Simulation summary

RbIn2Sn2Cl7 [Imm2]; r2SCAN+rVV10; energy above the convex hull 106 meV atom⁻¹; cohesive energy (E_coh) 3.13 eV/atom; volumetric mass density 3.40 g/cm³; formation enthalpy with spin-orbit coupling -1.270 eV/atom
NpNi2Si2 [I4/mmm]; DFT (r2SCAN); V/N 15.1 A^3/atom
HgCoBr4 [P-42c]; hybrid DFT (HSE06); largest unsigned sphere-projected magnetic moment among cobalt sites 2.62 Bohr magnetons
Cs2TlTiBr6 [P-1]; r2SCAN+U+rVV10; magnitude of m_s(Ti) with SOC 0.89 Bohr magnetons; spin contribution to the total magnetic moment with SOC 1.00 μB per formula unit
LiCu2Mn6Te9 [P3m1]; DFT (r2SCAN); volumetric mass density 6.04 g/cm³; energy relative to the most stable decomposition products 72 meV atom⁻¹; cohesive energy (E_coh) 3.19 eV/atom; DOS(E_F) 0.49 per eV per atom
ZrTa5Pt2 [P-4m2]; DFT-PBEsol; density of states within about 0.2 eV of the Fermi energy 0.726 states/eV per atom; Hill shear modulus 105.3 GPa; VRH-averaged elastic modulus E 273.6 GPa; elastic tensor component C11 449.2 GPa; elastic tensor component C12 123.5 GPa; elastic tensor component C13 117.4 GPa
HfCrMn [Imma]; r2SCAN + spin-orbit coupling; orbital magnetic moment of chromium with spins along the a axis -0.061 Bohr magnetons; orbital contribution to the Cr magnetic moment with spins oriented along the c axis -0.051 Bohr magnetons
KAg2LaCl6 [R3]; r2SCAN+rVV10; m_e* (DOS) 0.57 m_0; CB effective density of states at 300 K 1.1e+19 cm^-3; energy separation between the two lowest conduction bands 0.28 eV; m_h 1.4 m_0; density of states effective mass of holes 6.5 m_0; effective valence band density of states (300 K) 4.2e+20 cm^-3
rutile SnO2, gallium–nitrogen complex (Ga_Sn–N_O); PBE0 (remark: Ga_Sn–N_O(+4) may not be converged; N_O(+4) may not be converged; the host may rearrange around N_O(+4)); pair binding energy for Ga_Sn^0 + N_O^+4 ⇌ (Ga_Sn–N_O)^+4 (isolated defects minus complex) 4.48 eV
trigonal La2O3(01-11) with a hexagonal Pd2Si(11-21) overlayer; r2SCAN+rVV10 with HSE06 band edges (remark: this method failed a lab check: a barrier's change between two metals on one substrate); electron barrier height 2.48 eV; hole barrier height 2.80 eV
MnSiB [P2_1/m]; DFT (r2SCAN); imaginary part of the interband dielectric function at 0.5 eV 13; imaginary part of the interband dielectric function at 0.75 eV 18; imaginary part of the interband dielectric function at 1 eV 17; imaginary part of the interband dielectric function at 1.25 eV 11; imaginary part of the interband dielectric function at 1.5 eV 15; imaginary part of the interband dielectric function at 2 eV 18
InGa3Al2As6 [Pm], neutral gallium vacancy (V_Ga) (site 2 of 3), 48-atom simulation cell; DFT-PBEsol; computed widest DOS gap near the Fermi level E_F 0.578 eV; computed ε(lowest unoccupied) − ε(highest occupied) 0.000 eV